DFT results

1. (10-1) Ca2AuSi2 surface (space group C2/m): r²SCAN work function 2.8 eV